Calculated properties

- WCu [Pmmn]: DFT (PBEsol) unit cell volume 55.18 Å³, number of formula units Z 2
- ZnAl2SnO5 [P-3, trigonal]: r²SCAN+rVV10 unit cell volume 830.9 Å³, number of atoms in the cell 72
- Zr3MoZn2 [Cmmm]: AM05 unit cell volume 215.1 Å³, number of formula units Z 2
- Hg5ZnS2Te4 [P3m1]: Stillinger-Weber (force field) unit cell volume (Z = 1) 355.6 Å³
- RuCuAl4 [P4/mmm, tetragonal]: DFT (PBEsol) unit cell volume (6 atoms) 97.77 Å³
- MgZnSi2As4 [I-4]: r²SCAN+rVV10 unit cell volume (16 atoms) 355.4 Å³, volume per atom 22.21 Å³
- magnesium hexafluorostannate [P312, trigonal]: r2SCAN meta-GGA unit cell volume 99.52 Å³, number of formula units Z 1
- RbRe2O4F7 [P2/c, monoclinic]: r²SCAN+rVV10 unit cell volume 400.1 Å³, number of atoms in the cell 28
- Nb11Ta [Cmmm, orthorhombic]: HSE06 hybrid DFT unit cell volume (Z = 2) 428.4 Å³, volume per atom 17.85 Å³
- RbAgHgTe2 [I-4m2, tetragonal]: DFT-LDA unit cell volume 293.2 Å³, number of atoms in the cell 10
- Na2InAlSeS3 [P1, triclinic]: DFT (PBEsol) unit cell volume (8 atoms) 199.7 Å³
- Pd8SeS [P-4]: r2SCAN meta-GGA unit cell volume 154.0 Å³, number of formula units Z 1, volume per atom 15.40 Å³